Computed values

Calculations on beta-molybdenum disilicide with r2SCAN yield a vibrational free energy (50 K) of 54 meV/atom, a vibrational free energy (100 K) of 54 meV/atom, a vibrational free energy (200 K) of 46 meV/atom, a vibrational free energy (298 K) of 29 meV/atom, a vibrational free energy (600 K) of -59 meV/atom and a vibrational free energy (1000 K) of -235 meV/atom.

With r2SCAN, we obtain for monoclinic La$_{2}$Te$_{4}$O$_{11}$ [C2/c, no. 15] a vibrational free energy (50 K) of 58 meV/atom, a vibrational free energy (100 K) of 55 meV/atom, a vibrational free energy (200 K) of 42 meV/atom, a vibrational free energy (298 K) of 20 meV/atom, a vibrational free energy (600 K) of -84 meV/atom and a vibrational free energy (1000 K) of -277 meV/atom.

Calculations on MgSnF4 [P-1] with r2SCAN yield a vibrational free energy (50 K) of 47 meV/atom, a vibrational free energy (100 K) of 44 meV/atom, a vibrational free energy (200 K) of 31 meV/atom, a vibrational free energy (298 K) of 8 meV/atom, a vibrational free energy (600 K) of -102 meV/atom and a vibrational free energy (1000 K) of -304 meV/atom.

With r2SCAN, we obtain for triclinic BaGeB$_{2}$Se$_{6}$ [P1, no. 1] a vibrational free energy (50 K) of 42 meV/atom, a vibrational free energy (100 K) of 37 meV/atom, a vibrational free energy (200 K) of 18 meV/atom, a vibrational free energy (298 K) of -10 meV/atom, a vibrational free energy (600 K) of -138 meV/atom and a vibrational free energy (1000 K) of -365 meV/atom.

With r2SCAN, we obtain for trigonal AgAsSeO$_{6}$ [P312, no. 149] a vibrational free energy (50 K) of 75 meV/atom, a vibrational free energy (100 K) of 73 meV/atom, a vibrational free energy (200 K) of 64 meV/atom, a vibrational free energy (298 K) of 49 meV/atom, a vibrational free energy (600 K) of -33 meV/atom and a vibrational free energy (1000 K) of -195 meV/atom.

With r2SCAN, we obtain for orthorhombic BaCa$_{2}$Zr$_{2}$O$_{7}$ [Imm2, no. 44] a vibrational free energy (50 K) of 56 meV/atom, a vibrational free energy (100 K) of 54 meV/atom, a vibrational free energy (200 K) of 43 meV/atom, a vibrational free energy (298 K) of 23 meV/atom, a vibrational free energy (600 K) of -76 meV/atom and a vibrational free energy (1000 K) of -263 meV/atom.

With r²SCAN+rVV10, we obtain for triclinic CuC$_{10}$N$_{4}$H$_{4}$S$_{4}$Cl$_{2}$ [P-1, no. 2] a vibrational free energy (50 K) of 146 meV/atom, a vibrational free energy (100 K) of 144 meV/atom, a vibrational free energy (200 K) of 136 meV/atom, a vibrational free energy (298 K) of 123 meV/atom, a vibrational free energy (600 K) of 58 meV/atom and a vibrational free energy (1000 K) of -72 meV/atom.

With r²SCAN+rVV10, we obtain for trigonal Rb$_{3}$I$_{2}$Cl [P-3m1, no. 164] a vibrational free energy (50 K) of 11 meV/atom, a vibrational free energy (100 K) of 0.0 meV/atom, a vibrational free energy (200 K) of -38 meV/atom, a vibrational free energy (298 K) of -88 meV/atom, a vibrational free energy (600 K) of -287 meV/atom and a vibrational free energy (1000 K) of -610 meV/atom.

Calculations on tetragonal MgCoGe [P4/nmm, no. 129] with r2SCAN yield a vibrational free energy (50 K) of 38 meV/atom, a vibrational free energy (100 K) of 36 meV/atom, a vibrational free energy (200 K) of 23 meV/atom, a vibrational free energy (298 K) of -1 meV/atom, a vibrational free energy (600 K) of -116 meV/atom and a vibrational free energy (1000 K) of -328 meV/atom.

Calculations on triclinic MgTaV$_{2}$O$_{6}$ [P1, no. 1] with r²SCAN+U yield a vibrational free energy (50 K) of 70 meV/atom, a vibrational free energy (100 K) of 69 meV/atom, a vibrational free energy (200 K) of 62 meV/atom, a vibrational free energy (298 K) of 48 meV/atom, a vibrational free energy (600 K) of -30 meV/atom and a vibrational free energy (1000 K) of -189 meV/atom.

Calculations on Cu2HgSnS4 [Pmn21] with r2SCAN yield a vibrational free energy (50 K) of 32 meV/atom, a vibrational free energy (100 K) of 27 meV/atom, a vibrational free energy (200 K) of 6 meV/atom, a vibrational free energy (298 K) of -26 meV/atom, a vibrational free energy (600 K) of -166 meV/atom and a vibrational free energy (1000 K) of -410 meV/atom.

Calculations on β-Na$_{2}$CuP$_{2}$O$_{7}$ with r2SCAN yield a vibrational free energy (50 K) of 85 meV/atom, a vibrational free energy (100 K) of 83 meV/atom, a vibrational free energy (200 K) of 74 meV/atom, a vibrational free energy (298 K) of 59 meV/atom, a vibrational free energy (600 K) of -21 meV/atom and a vibrational free energy (1000 K) of -180 meV/atom.

With r²SCAN+rVV10, we obtain for monoclinic RbBeI$_{3}$ [C2/m, no. 12] a vibrational free energy (50 K) of 22 meV/atom, a vibrational free energy (100 K) of 12 meV/atom, a vibrational free energy (200 K) of -22 meV/atom, a vibrational free energy (298 K) of -68 meV/atom, a vibrational free energy (600 K) of -249 meV/atom and a vibrational free energy (1000 K) of -548 meV/atom.

Calculations on CaIn2O4 [Cmcm] with r2SCAN yield a vibrational free energy (50 K) of 57 meV/atom, a vibrational free energy (100 K) of 56 meV/atom, a vibrational free energy (200 K) of 46 meV/atom, a vibrational free energy (298 K) of 28 meV/atom, a vibrational free energy (600 K) of -65 meV/atom and a vibrational free energy (1000 K) of -244 meV/atom.

With r2SCAN, we obtain for cubic strontium nitride fluoride (Sr$_{2}$NF) [Fd-3m, no. 227] a vibrational free energy (50 K) of 36 meV/atom, a vibrational free energy (100 K) of 33 meV/atom, a vibrational free energy (200 K) of 16 meV/atom, a vibrational free energy (298 K) of -12 meV/atom, a vibrational free energy (600 K) of -137 meV/atom and a vibrational free energy (1000 K) of -363 meV/atom.

With r2SCAN, we obtain for KRuO4 [I41/a] a vibrational free energy (50 K) of 60 meV/atom, a vibrational free energy (100 K) of 56 meV/atom, a vibrational free energy (200 K) of 39 meV/atom, a vibrational free energy (298 K) of 14 meV/atom, a vibrational free energy (600 K) of -99 meV/atom and a vibrational free energy (1000 K) of -305 meV/atom.